{"formula": "Na3TeF", "sg": "Pm-3m", "case": "-0.8% biaxial strain in the (001) plane", "xc": "LDA", "lowest optical-branch frequency at the BZ center (negative for an imaginary mode) [1/cm]": 117.6}
{"formula": "tetragonal thorium oxyselenide", "sg": "P4/nmm", "xc": "rVV10", "unit-cell parameter a [Å]": 4.077, "cell length c [Å]": 7.177, "experiment": "a = 4.04, c = 7.02 Å (PbFCl type)"}
{"formula": "orthorhombic ScZr2N3", "sg": "Immm", "xc": "r²SCAN", "total e–ph coupling constant": 0.53, "share of the total EPC constant due to the three lowest-frequency phonon branches [%]": 20, "SC transition temperature (Tc) [K]": 3.5, "superconducting critical temperature Tc (anisotropic calculation) [K]": 3.9, "McMillan Tc [K]": 4.0, "Tc (Allen-Dynes) [K]": 4.1}
{"formula": "Pt0.933Ag0.067S", "sg": "P42/mmc", "case": "disordered solid solution", "xc": "r²SCAN", "volume per atom [A^3/atom]": 19}
{"formula": "monoclinic Tl3ErTm2Te6", "sg": "C2/m", "xc": "r2SCAN+rVV10", "electron mass parallel to the a-axis [m0]": 0.37, "electron effective mass along b [m0]": 0.37, "electron effective mass perpendicular to the ab plane [m0]": 3.1}
{"formula": "trigonal Ru3AgNi2", "sg": "P3m1", "xc": "HSE06", "magnetization M [Bohr magnetons per atom]": 0.3}
{"formula": "monoclinic Li3TbHo2Se6", "sg": "C2/m", "xc": "r2SCAN shifted to the HSE06 gap", "remark": "4f levels left out", "theoretical absorption onset relative to the band gap [eV]": 1.16, "optical absorption edge at 10 μm⁻¹ (direct transitions only) [eV]": 3.57, "α at 589 nm (direct transitions only) [per μm]": 0.00, "theoretical maximum power conversion efficiency of a 0.5 μm thick solar cell from direct absorption [%]": 0.8}
{"formula": "cubic CdSe(110)/cubic Cs2TeCl6(110) stack", "xc": "r2SCAN+rVV10 with HSE06 band edges", "valence band offset (CdSe relative to Cs2TeCl6) [eV]": 1.44, "conduction band offset (CdSe relative to Cs2TeCl6) [eV]": -0.36}
{"formula": "orthorhombic Ti8MnGe2", "sg": "Immm", "xc": "r²SCAN", "second-order elastic constant C44 [GPa]": 45.8, "second-order elastic constant C55 [GPa]": 75.9, "second-order elastic constant C66 [GPa]": 66.1}
{"formula": "MgIr2/AlGaN2(0001) interface", "xc": "r2SCAN with HSE06 band edges", "remark": "this method failed its lab check", "n-type SBH [eV]": 2.05, "p-type SBH [eV]": 2.14}
{"formula": "α-Mg4B2S6O25", "xc": "r²SCAN", "phonon free energy at 50 K [meV per atom]": 104, "phonon free energy at 100 K [meV per atom]": 103, "phonon free energy at 200 K [meV per atom]": 97, "phonon free energy at 298 K [meV per atom]": 85, "phonon free energy at 600 K [meV per atom]": 19, "phonon free energy at 1000 K [meV per atom]": -118}
{"formula": "tetragonal TaVRu2", "sg": "P4/mmm", "xc": "r²SCAN", "optical dielectric constant (real part, 633 nm)": 7.7, "imaginary part of the relative permittivity at 633 nm": 33}
{"formula": "cubic TiCoPdAl", "sg": "F-43m", "xc": "r²SCAN", "imaginary part of the dielectric constant due to interband transitions at 3 eV": 18, "imaginary part of the dielectric constant due to interband transitions at 5 eV": 9.6}
{"formula": "orthorhombic Mg2HgS3", "sg": "Fdd2", "xc": "HSE06", "theoretical band gap Eg [eV]": 2.8}
{"formula": "rhombohedral Ga2BiAs", "sg": "R3m", "xc": "r2SCAN+rVV10", "principal component of the electric field gradient at the bismuth site [×10²¹ V/m²]": 11.1, "asymmetry parameter η of the Bi EFG tensor": 0.00, "absolute value of the nuclear quadrupole coupling constant of bismuth [MHz]": 113, "position of the highest-frequency peak in the bismuth NQR spectrum [MHz]": 18.8, "principal component of the electric field gradient at the arsenic site [×10²¹ V/m²]": -4.35, "asymmetry parameter η of the As EFG tensor": 0.00}
{"formula": "tetragonal CaLa2Zn", "sg": "P4mm", "xc": "PET-MAD-S 1.6 (machine-learned potential)", "lowest optical-branch frequency at the BZ center (negative for an imaginary mode) [1/cm]": 57.43}
{"formula": "monoclinic Na2Y3(TeO3)4Cl3", "sg": "C2/c", "xc": "HSE06", "theoretical min. direct gap [eV]": 4.69, "theoretical fundamental gap including spin–orbit effects [eV]": 4.65, "theoretical direct band gap with SOC [eV]": 4.65}
{"formula": "monoclinic La4Ti5Si4O22", "sg": "C2/m", "xc": "r2SCAN+U", "hole effective mass along [010] [m0]": 0.45, "mh* along a [m0]": 6.5}
{"formula": "monoclinic CeAgCl6", "sg": "C2/m", "xc": "r2SCAN+rVV10", "4d-projected electron count per Ag site in the occupied bands": 9.5, "mean energy of the filled silver 4d states measured from the valence band edge [eV]": -3.40, "5d-projected electron count per Ce site in the occupied bands": 2.0, "4f-projected electron count per Ce site in the occupied bands": 1.0, "mean energy of the filled cerium 4f states measured from the valence band edge [eV]": -1.28, "3p-projected electron count per Cl site in the occupied bands": 5.3}
{"formula": "cubic SrTiO3(110)/rhombohedral BiAlO3(11-20) stack", "xc": "r2SCAN+rVV10 with HSE06 band edges", "valence band offset (SrTiO3 relative to BiAlO3) [eV]": -0.0648}
{"formula": "La2PdCu3", "sg": "Pmm2", "xc": "r²SCAN", "reflectance dip wavelength [nm]": 580, "reflectivity at the dip wavelength [%]": 43}
{"formula": "monoclinic PSe2", "sg": "C2/m", "xc": "r2SCAN+rVV10", "hole density-of-states effective mass [m0]": 0.88, "VB effective density of states at 300 K [per cm³]": 2.1e+19, "energy offset between the first and second valence bands [eV]": 0.08}
{"formula": "orthorhombic Rb2PtS2(001)/orthorhombic GeAsSe(001) stack", "xc": "r2SCAN+rVV10 with HSE06 band edges", "valence band offset (Rb2PtS2 relative to GeAsSe) [eV]": 1.45, "conduction band offset (Rb2PtS2 relative to GeAsSe) [eV]": 1.58}
{"formula": "orthorhombic Cu6InGe", "sg": "Pmm2", "xc": "r²SCAN", "volume per atom [A^3/atom]": 13}